Calculated properties

According to r²SCAN, K4RuH6 in R-3c has an energy above the ground-state hull of 17 meV/atom, an atomization energy per atom of 2.44 eV/atom and a ρ_calc of 2.29 g/cc. At the r2SCAN+rVV10 level, Ca3EuBr8 in R-3m shows an energy above the ground-state hull of 21 meV/atom, an atomization energy per atom of 4.03 eV/atom and a ρ_calc of 3.83 g/cc. According to r2SCAN+rVV10, RbGdTeSe in R3m has an energy above the ground-state hull of 13 meV/atom, an atomization energy per atom of 4.39 eV/atom, a ρ_calc of 5.50 g/cc and a heat of formation with spin-orbit effects included of -1.804 eV/atom. According to r2SCAN+rVV10, RbYBe2Cl8 in R-3 has an energy above the ground-state hull of 30 meV/atom, an atomization energy per atom of 4.10 eV/atom and a ρ_calc of 2.72 g/cc. At the r²SCAN level, Na2CuAlF7 in Imma shows an energy above the ground-state hull of 19 meV/atom, an atomization energy per atom of 4.45 eV/atom and a ρ_calc of 3.44 g/cc. At the r²SCAN level, KGaMo2O8 in C2/c shows an energy above the ground-state hull of 0.0 meV/atom, an atomization energy per atom of 5.31 eV/atom and a ρ_calc of 3.64 g/cc. According to r2SCAN+rVV10, C26H24N2O4 in P-1 has an energy above the ground-state hull of 166 meV/atom, an atomization energy per atom of 5.13 eV/atom and a ρ_calc of 1.42 g/cc. At the r2SCAN+rVV10 level, RbUBr6 in R-3 shows an energy above the ground-state hull of 0.0 meV/atom, an atomization energy per atom of 3.59 eV/atom, a ρ_calc of 4.84 g/cc and a heat of formation with spin-orbit effects included of -1.639 eV/atom. According to r²SCAN, Na2InGaO4 in P2/m has an energy above the ground-state hull of 42 meV/atom, an atomization energy per atom of 4.27 eV/atom and a ρ_calc of 5.40 g/cc. At the r²SCAN level, Ca2In2O5 in Ima2 shows an energy above the ground-state hull of 101 meV/atom, an atomization energy per atom of 4.95 eV/atom and a ρ_calc of 5.08 g/cc. At the r2SCAN+U+rVV10 level, Cs2KCoCl6 in Immm shows an energy above the ground-state hull of 44 meV/atom and a ρ_calc of 3.23 g/cc. At the r2SCAN+U level, Sr2TbCu2GaO7 in Ima2 (remark: 4f levels left out) shows an energy above the ground-state hull of 0.0 meV/atom, a ρ_calc of 6.32 g/cc and a net magnetic moment excluding 4f moments of 0.00 μB per formula unit. At the r2SCAN+rVV10 level, TlAgCeBr6 in P-31c shows an energy above the ground-state hull of 41 meV/atom, an atomization energy per atom of 3.36 eV/atom, a ρ_calc of 4.96 g/cc and a heat of formation with spin-orbit effects included of -1.252 eV/atom. As measured, MoO(PO4) (P4/n) has a density of 4.19 g/cm³ (single crystal, X-ray density, X-ray diffraction). According to r2SCAN+U, MoO(PO4) in P-1 has an energy above the ground-state hull of 12 meV/atom and a ρ_calc of 3.84 g/cc. At the r2SCAN+rVV10 level, Na2Ce2US6 in C2/m shows an energy above the ground-state hull of 72 meV/atom, an atomization energy per atom of 5.18 eV/atom and a ρ_calc of 4.37 g/cc. At the r²SCAN level, RbLiWO4 in Cc shows an energy above the ground-state hull of 0.0 meV/atom, an atomization energy per atom of 5.50 eV/atom, a ρ_calc of 4.35 g/cc and a heat of formation with spin-orbit effects included of -2.401 eV/atom.